Crystal  Symmetry  Functional  Computed E_g [eV]
ordered Ba₀.₅Sr₀.₅Mn₂O₄  P3̄1m  r2SCAN meta-GGA  0.0
Cs₃H₂F  Cmcm  GW (G0W0@PBEsol)  4.7